First-principles data

r2SCAN gives Y₂Rh₃Ir₃B₄ (space group P2/m) an energy above hull of 22 meV/atom, a cohesive energy of 6.66 eV/atom, a states at Fermi level of 0.34 per eV per atom, an unenhanced Sommerfeld coefficient of 9.6 mJ/(mol K²), a density of 11.58 g/cm³ and a formation energy with spin-orbit coupling of -0.763 eV/atom.
r2SCAN predicts that ScRuPdZn (space group Pmmm) has an energy above hull of 6 meV/atom, a cohesive energy of 4.57 eV/atom, a states at Fermi level of 0.37 per eV per atom, an unenhanced Sommerfeld coefficient of 3.44 mJ/(mol K²) and a density of 8.79 g/cm³.